Simulation summary

Tl2NpBr6 in P-31m was studied in r2SCAN+rVV10 shifted to the HSE06 gap, where its calculated blueshift of the absorption onset from the bandgap equals 0.44 eV, its energy at which direct absorption first reaches 10 per micrometre equals 3.64 eV, its optical absorption coefficient for vertical transitions at a wavelength of 589 nm equals 0.00 per μm and its ideal PCE at 0.5 μm absorber thickness (direct transitions only) equals 7.0 %.
Within r2SCAN shifted to the HSE06 gap + SOC, K2Pb2Te2Se in C2/m is found to have a calculated blueshift of the absorption onset from the bandgap of 0.21 eV, an optical absorption coefficient for vertical transitions at a wavelength of 589 nm of 15 per μm and an ideal PCE at 0.5 μm absorber thickness (direct transitions only) of 20.3 %.
Within r2SCAN+rVV10 shifted to the HSE06 gap, K3La2NdTe6 in C2/m (remark: 4f levels left out) is found to have a calculated blueshift of the absorption onset from the bandgap of 0.62 eV, an energy at which direct absorption first reaches 10 per micrometre of 2.84 eV, an optical absorption coefficient for vertical transitions at a wavelength of 589 nm of 0.00 per μm and an ideal PCE at 0.5 μm absorber thickness (direct transitions only) of 6.4 %.
CaMoON2 in P1 was studied in r2SCAN shifted to the HSE06 gap, where its calculated blueshift of the absorption onset from the bandgap equals 0.01 eV, its energy at which direct absorption first reaches 10 per micrometre equals 2.65 eV, its optical absorption coefficient for vertical transitions at a wavelength of 589 nm equals 5.7 per μm and its ideal PCE at 0.5 μm absorber thickness (direct transitions only) equals 27.5 %.
Na3LaPu2S6 in C2/m was studied in r2SCAN shifted to the HSE06 gap, where its calculated blueshift of the absorption onset from the bandgap equals 0.57 eV, its energy at which direct absorption first reaches 10 per micrometre equals 3.69 eV, its optical absorption coefficient for vertical transitions at a wavelength of 589 nm equals 0.00 per μm and its ideal PCE at 0.5 μm absorber thickness (direct transitions only) equals 7.8 %.
RbKSnCl4 in I4mm was studied in r2SCAN+rVV10 shifted to the HSE06 gap, where its calculated blueshift of the absorption onset from the bandgap equals 0.00 eV, its energy at which direct absorption first reaches 10 per micrometre equals 2.12 eV, its optical absorption coefficient for vertical transitions at a wavelength of 589 nm equals 9.3 per μm and its ideal PCE at 0.5 μm absorber thickness (direct transitions only) equals 22.3 %.
Within r2SCAN+U shifted to the HSE06 gap, Ti5V(PO4)6 in P1 is found to have a calculated blueshift of the absorption onset from the bandgap of 0.00 eV, an energy at which direct absorption first reaches 10 per micrometre of 1.54 eV and an ideal PCE at 0.5 μm absorber thickness (direct transitions only) of 22.1 %.
Within r2SCAN shifted to the HSE06 gap, TlBa2AcO5 in Cmc2_1 is found to have a calculated blueshift of the absorption onset from the bandgap of 0.40 eV, an energy at which direct absorption first reaches 10 per micrometre of 3.39 eV, an optical absorption coefficient for vertical transitions at a wavelength of 589 nm of 0.00 per μm and an ideal PCE at 0.5 μm absorber thickness (direct transitions only) of 7.2 %.